First-principles data

* Na<sub>6</sub>ZnF<sub>8</sub> [Fm-3m]: DFT (r2SCAN) enthalpy of formation -2.9 eV atom⁻¹